Computed values

compound; symmetry; theory; optical reflectivity R at 450 nm [%]; optical reflectivity R at 550 nm [%]; optical reflectivity R at 633 nm [%]; optical reflectivity R at 650 nm [%]
Nb6SnBi intermetallic; Pm-3; DFT (r2SCAN); 54; 56; 57; 58
Mg3Ni2CuIn3 intermetallic; P-62m; DFT (r2SCAN); 63; 59; 57; 56
YZrGa4 intermetallic; I-4m2; DFT (r2SCAN); 47; 48; 48; 48
ytterbium ruthenium boride (YbRu3B2); P6/mmm; DFT (r2SCAN); 43; 48; 62; 63
actinium rhodium platinum bromide (Ac4RhPtBr2); P2/m; r2SCAN+rVV10; 29; 30; 41; 43
Pd2CuZn8 intermetallic; P-1; DFT (r2SCAN); 60; 65; 66; 67
ScRh4Al3 intermetallic; P4/mmm; DFT (r2SCAN); 43; 50; 49; 48
calcium platinum germanide (Ca2PtGe); Amm2; DFT (r2SCAN); 37; 51; 49; 47